Computed values

* monoclinic AuSr3Ge3 (space group C2/m): r²SCAN mean Bader basin volume V_Bader of Sr 20.6 Å^3, mean Bader basin volume V_Bader of Au 30.9 Å^3, mean Bader basin volume V_Bader of Ge 32.5 Å^3
* tetragonal InZn3Pd4Ba2 (space group P-4m2): r²SCAN mean Bader basin volume V_Bader of Ba 25.5 Å^3, mean Bader basin volume V_Bader of Pd 23.9 Å^3, mean Bader basin volume V_Bader of Zn 16.8 Å^3, mean Bader basin volume V_Bader of In 21.7 Å^3
* tetragonal FeAgBr4 (space group P-42c): r2SCAN+U+rVV10 mean Bader basin volume V_Bader of Ag 24.0 Å^3, mean Bader basin volume V_Bader of Fe 12.6 Å^3, mean Bader basin volume V_Bader of Br 37.9 Å^3
* tetragonal AlRu5Ge4 (space group P4/mmm): r²SCAN mean Bader basin volume V_Bader of Ru 16.4 Å^3, mean Bader basin volume V_Bader of Al 5.2 Å^3, mean Bader basin volume V_Bader of Ge 12.0 Å^3
* Y4Ru3Zn (space group P4/mmm): r²SCAN mean Bader basin volume V_Bader of Y 15.0 Å^3, mean Bader basin volume V_Bader of Ru 26.5 Å^3, mean Bader basin volume V_Bader of Zn 21.9 Å^3
* NaNbF5 (space group C2/c): r²SCAN mean Bader basin volume V_Bader of Na 8.5 Å^3, mean Bader basin volume V_Bader of Nb 10.7 Å^3, mean Bader basin volume V_Bader of F 17.3 Å^3
* orthorhombic Al16Pt9Y2 (space group Immm): r²SCAN mean Bader basin volume V_Bader of Y 16.1 Å^3, mean Bader basin volume V_Bader of Pt 34.1 Å^3, mean Bader basin volume V_Bader of Al 6.7 Å^3
* CsLaHgTe3 (space group Cmcm): r2SCAN+rVV10 mean Bader basin volume V_Bader of Cs 39.4 Å^3, mean Bader basin volume V_Bader of La 23.3 Å^3, mean Bader basin volume V_Bader of Hg 27.6 Å^3, mean Bader basin volume V_Bader of Te 47.7 Å^3
* cubic AlFe4W (space group F-43m): r²SCAN mean Bader basin volume V_Bader of W 18.5 Å^3, mean Bader basin volume V_Bader of Fe 12.2 Å^3, mean Bader basin volume V_Bader of Al 8.6 Å^3
* cubic BiAu (space group Fm-3m): r2SCAN+rVV10 mean Bader basin volume V_Bader of Au 25.4 Å^3, mean Bader basin volume V_Bader of Bi 24.6 Å^3
* tetragonal Ga4Pt3PdBa2 (space group P-4m2): r²SCAN mean Bader basin volume V_Bader of Ba 24.1 Å^3, mean Bader basin volume V_Bader of Pd 21.0 Å^3, mean Bader basin volume V_Bader of Pt 26.4 Å^3, mean Bader basin volume V_Bader of Ga 15.5 Å^3
* hexagonal Mn6CaP4 (space group P-6m2): r²SCAN mean Bader basin volume V_Bader of Ca 12.0 Å^3, mean Bader basin volume V_Bader of Mn 11.6 Å^3, mean Bader basin volume V_Bader of P 19.8 Å^3
* triclinic V12O29 (space group P-1): r2SCAN+U mean Bader basin volume V_Bader of V 6.8 Å^3, mean Bader basin volume V_Bader of O 14.1 Å^3
* rhombohedral Rb6GeBr8 (space group R-3): r2SCAN+rVV10 mean Bader basin volume V_Bader of Rb 28.2 Å^3, mean Bader basin volume V_Bader of Ge 18.1 Å^3, mean Bader basin volume V_Bader of Br 41.9 Å^3
* NaAgBiCl6 (space group C2/c): r2SCAN+rVV10 mean Bader basin volume V_Bader of Na 9.5 Å^3, mean Bader basin volume V_Bader of Ag 16.5 Å^3, mean Bader basin volume V_Bader of Bi 20.3 Å^3, mean Bader basin volume V_Bader of Cl 31.7 Å^3
* cubic InPdIrSc (space group F-43m): r²SCAN mean Bader basin volume V_Bader of Sc 9.9 Å^3, mean Bader basin volume V_Bader of Ir 23.5 Å^3, mean Bader basin volume V_Bader of Pd 18.9 Å^3, mean Bader basin volume V_Bader of In 15.7 Å^3
* tetragonal GaPd14Sc (space group P4/mmm): r²SCAN mean Bader basin volume V_Bader of Sc 9.5 Å^3, mean Bader basin volume V_Bader of Pd 15.7 Å^3, mean Bader basin volume V_Bader of Ga 11.9 Å^3
* monoclinic Ni3CoMn4Ge4 (space group Pm): r²SCAN mean Bader basin volume V_Bader of Mn 11.5 Å^3, mean Bader basin volume V_Bader of Co 12.5 Å^3, mean Bader basin volume V_Bader of Ni 12.6 Å^3, mean Bader basin volume V_Bader of Ge 15.8 Å^3
* triclinic C24H24O2S6 (space group P-1): r2SCAN+rVV10 mean Bader basin volume V_Bader of C 9.4 Å^3, mean Bader basin volume V_Bader of H 6.9 Å^3, mean Bader basin volume V_Bader of O 20.2 Å^3, mean Bader basin volume V_Bader of S 25.0 Å^3
* Y3Cu2Al9 (space group Immm): r²SCAN mean Bader basin volume V_Bader of Y 16.3 Å^3, mean Bader basin volume V_Bader of Cu 21.3 Å^3, mean Bader basin volume V_Bader of Al 18.3 Å^3
* Mg2Au4Zn3 (space group C2/m): r²SCAN mean Bader basin volume V_Bader of Mg 5.5 Å^3, mean Bader basin volume V_Bader of Au 23.6 Å^3, mean Bader basin volume V_Bader of Zn 13.8 Å^3
* MnSn(PO4)2 (space group P21/m): r2SCAN+U mean Bader basin volume V_Bader of Mn 10.4 Å^3, mean Bader basin volume V_Bader of Sn 10.2 Å^3, mean Bader basin volume V_Bader of P 2.8 Å^3, mean Bader basin volume V_Bader of O 15.3 Å^3
* La3B2N5 (space group P21/c): r²SCAN mean Bader basin volume V_Bader of La 18.9 Å^3, mean Bader basin volume V_Bader of B 2.1 Å^3, mean Bader basin volume V_Bader of N 15.2 Å^3
* tetragonal Nd2O2Te (space group I4/mmm): r²SCAN mean Bader basin volume V_Bader of Nd 18.4 Å^3, mean Bader basin volume V_Bader of O 13.6 Å^3, mean Bader basin volume V_Bader of Te 42.8 Å^3